Calculated properties

r2SCAN meta-GGA gives AuPd2Ra2 (space group Cmce, #64) a modulus of rigidity (G) of 16 GPa and an E of 43 GPa.
r2SCAN meta-GGA predicts that Ta2Mg3N4 (space group P21/m, #11) has a ΔHf of -1.17 eV per atom.
r2SCAN meta-GGA gives CuLiCs2H4 (space group Fddd, #70) a volume of 19.9 Å³/atom.
r2SCAN meta-GGA predicts that CrNbP (space group P-62m, #189) has a mean local plus induced spin moment per Cr atom of 1.67 μB.
HSE06 + spin-orbit coupling predicts that p-type carriers in CuLaTeS (space group P21/c, #14) has a Seebeck coefficient at 600 K and a carrier concentration of 1e+18 cm⁻³ of 505 μV K⁻¹, a Seebeck coefficient at 600 K and a carrier concentration of 1e+19 cm⁻³ of 314 μV K⁻¹, a Seebeck coefficient at 600 K and a carrier concentration of 1e+20 cm⁻³ of 162 μV K⁻¹ and a Seebeck coefficient at 600 K and a carrier concentration of 1e+21 cm⁻³ of 58 μV K⁻¹.
r2SCAN+rVV10 predicts that In3Tl2RbBr6 (space group C2/m, #12) has an energy separation ΔE to the next valence band of 0.19 eV.
GGA-PBEsol gives Zn5MgSe6 (space group P3m1, #156) (on the lattice of MgZn5S6) an average electronic part of the relative permittivity of 6.759, an isotropically averaged refractive index n(λ → ∞) of 2.600 and a ne − no of -0.018.
HSE06 + spin-orbit coupling predicts that p-type carriers in Sr2GeF8 (space group C2/m, #12) has a (S²σ/τ)_max at T = 300 K of 16 ×10¹⁰ W/(m K² s), a (S²σ/τ)_max at T = 600 K of 16 ×10¹⁰ W/(m K² s) and a (S²σ/τ)_max at T = 900 K of 17 ×10¹⁰ W/(m K² s).
r2SCAN with HSE06 band edges gives PdCu3 on CdSe(10-10) (remark: this method failed its lab check) an n-type SBH of -0.01 eV and a p-type SBH of 1.42 eV.
r2SCAN+rVV10 gives Nb2AgPS10 (space group C2/c, #15) a modulus of rigidity (G) of 12.3 GPa, an E of 31.9 GPa, a ν of 0.30, a mass per unit volume of 3.56 g cm⁻³, an incompressibility K of 22.6 GPa and a Ranganathan–Ostoja-Starzewski anisotropy index of 4.0.
r2SCAN meta-GGA gives InGeO3 (space group P-31m, #162) an energy above the convex hull of 82 meV atom⁻¹, a cohesive energy of 4.63 eV per atom and a mass per unit volume of 5.36 g cm⁻³.
r2SCAN meta-GGA predicts that HfTiZnC (space group R3m) has an interband ε2 at 3 eV of 15 and an interband ε2 at 5 eV of 12.